Calculated properties

orthorhombic NiLa₃Si₃ (space group Imm2)
functional: r2SCAN
remark: the magnetic order is undecided
net magnetic moment: 0.58 μB per formula unit

monoclinic Ir₃SbS₄ (space group Cc)
functional: r2SCAN+rVV10
net magnetic moment: 0.00 μB per formula unit

orthorhombic CoCu₂SiSe₄ (space group Fmm2)
functional: OFR2
net magnetic moment: 0.00 μB per formula unit

rhodochrosite (MnCO₃) (space group R3̄c)
functional: LDA
remark: not the ground state
net magnetic moment: 5.0 μB per formula unit

Mg3Pd5Cu (space group I4mm)
functional: r2SCAN
net magnetic moment: 0.00 μB per formula unit

monoclinic PtNiCo₄Ru₂ (space group P2/m)
functional: PBE
remark: another spin order may be lower
net magnetic moment: 7.74 μB per formula unit

cubic PbCa₃Te₄ (space group Pm3̄m)
functional: r2SCAN+rVV10
net magnetic moment: 0.00 μB per formula unit

Ti2Ge3O10 (space group Pmn21)
functional: r2SCAN
net magnetic moment: 0.00 μB per formula unit

trigonal YC₁₂I (space group P3)
functional: r2SCAN+rVV10
net magnetic moment: 0.00 μB per formula unit

hexagonal NbRbS₂ (space group P6₃/mmc)
functional: r2SCAN
net magnetic moment: 0.00 μB per formula unit

rhombohedral ZrBi₂Cs₂O₆ (space group R3̄m)
functional: r2SCAN
net magnetic moment: 0.00 μB per formula unit

tetragonal PaCaNa₂F₉ (space group P4/mmm)
functional: r2SCAN
net magnetic moment: 0.00 μB per formula unit